[RPBE] tetragonal Pt5TaSi (P4/mmm), (001) surface plane (remark: on (001), nearest to Pt): dissociative adsorption barrier of gas-phase H2 (RPBE) = 0.82 eV, RPBE energy of the H2 dissociation transition state relative to the gas-phase molecule and clean surface = 0.82 eV, E_ads(dissociated H2, adjacent fragments, RPBE) = 0.27 eV
[RPBE] cubic WTi3C4 (Pm-3m), (100) surface plane: dissociative adsorption barrier of gas-phase H2 (RPBE) = 0.76 eV, RPBE energy of the H2 dissociation transition state relative to the gas-phase molecule and clean surface = 0.76 eV, E_ads(dissociated H2, adjacent fragments, RPBE) = 0.69 eV